compound & space group & method & result \\
\hline
trigonal GdAlWO₆ & No. 163 & HSE06 & unit cell volume 216.2 Å³; number of atoms in the cell 18; volume per atom 12.01 Å³ \\
WTaO4 & P-421m & PBEsol & cell volume 136.3 Å³; number of formula units Z 2 \\
Ti(SeO3)2 & P21/c & r2SCAN & unit cell volume 254.2 Å³; number of atoms in the cell 18 \\
orthorhombic TaNbSn & No. 63 & r2SCAN & cell volume V 228.7 Å³; number of atoms in the cell 12; volume per atom 19.06 Å³ \\
B1 LaSe & - & r2SCAN+D3(BJ)-ATM & volume of the unit cell (Z = 4) 224.9 Å³ \\
rhombohedral Lu₂S₃ & No. 167 & HSE06 & volume of the unit cell (hexagonal axes) 718.5 Å³; number of atoms in the cell 30; volume per atom 23.95 Å³ \\
NaWPN4 & I-4 & PBE & volume of the unit cell (14 atoms) 222.3 Å³ \\
monoclinic HfZr₃Nb₂C₃N₃ & No. 6 & PBEsol & volume of the unit cell (Z = 1) 139.7 Å³ \\